With r²SCAN+rVV10, without spin-orbit coupling, we obtain for orthorhombic Ba2PrInSe5 in Cmc21, No. 36 an average electron effective mass of 0.26 m₀.
With r²SCAN+rVV10, we obtain for rhombohedral Ac2SnI2 in R-3m, No. 166 an average electron effective mass of 0.41 m₀.
With r²SCAN+rVV10, we obtain for orthorhombic GdSeAt in Pmmn, No. 59 an average electron effective mass of 5.30 m₀.
With DFT (PBEsol), we obtain for NaGeP in P3m1 an average electron effective mass of 0.25 m₀.
Calculations on rhombohedral In2Al3P5 in R3m, No. 160 (biaxial ε_∥ = -1%, (0001) plane) with DFT (LDA) yield an average electron effective mass of 0.34 m₀.
With r²SCAN+U, we obtain for monoclinic Ti(SO3)2 in P21/c, No. 14 an average electron effective mass of 2.50 m₀.
Calculations on orthorhombic CeGdS3 in Pnma, No. 62 with DFT (r2SCAN) yield an average electron effective mass of 0.58 m₀.
Calculations on tetragonal NaAcTe2O8 in I-4, No. 82 with DFT (r2SCAN) yield an average electron effective mass of 0.49 m₀.
With DFT (PBEsol), we obtain for BaAs2P in C2/m (remark: doubtful: the gap is so narrow that the bands may be inverted) an average electron effective mass of 0.37 m₀.
Calculations on monoclinic VP2O7 in C2/c, No. 15 with r²SCAN+U yield an average electron effective mass of 7.70 m₀.
With DFT (r2SCAN), we obtain for monoclinic RbAcCuO3 in C2/m, No. 12 an average electron effective mass of 1.60 m₀.
Calculations on monoclinic MnSiS4 in C2/m, No. 12 with r²SCAN+rVV10 yield an average electron effective mass of 0.74 m₀.
Calculations on orthorhombic LaTaON2 in Fmmm, No. 69 with DFT (r2SCAN) yield an average electron effective mass of 0.39 m₀.
With DFT (r2SCAN), we obtain for orthorhombic Fr2CsRbPt2H4 in Amm2, No. 38 an average electron effective mass of 0.46 m₀.
With DFT (r2SCAN), we obtain for monoclinic CsAlCr2O8 in C2/m, No. 12 an average electron effective mass of 5.10 m₀.
Calculations on TlFeCl4 in P21/m with r²SCAN+U+rVV10 yield an average electron effective mass of 43.00 m₀.
Calculations on rhombohedral Ra2SbI in R-3m, No. 166 with r²SCAN+rVV10 yield an average electron effective mass of 0.42 m₀.
With DFT (PBEsol), we obtain for Cs2ThI6 in Fm-3m an average electron effective mass of 0.94 m₀.
With r²SCAN+rVV10, we obtain for monoclinic C18H18O4S2 in C2, No. 5 an average electron effective mass of 3.10 m₀.
Calculations on monoclinic Sr2SnGeSe4 in P2/m, No. 10 with r²SCAN+rVV10 yield an average electron effective mass of 0.27 m₀.
With DFT (r2SCAN), we obtain for KC3O4N3 in C2/m an average electron effective mass of 1.60 m₀.
Calculations on CO2-III in Cmce (+2.4% uniaxial strain along [100], other dimensions held) with PBEsol+D3 (remark: doubtful: the differences between the cells may be largely numerical noise or rounding) yield an average electron effective mass of 1.68 m₀.
With r²SCAN+rVV10, we obtain for orthorhombic NpSeI in Pmmn, No. 59 an average electron effective mass of 2.90 m₀.
Calculations on triclinic Ca2Ru7O18 in P-1, No. 2 with DFT (r2SCAN) yield an average electron effective mass of 3.40 m₀.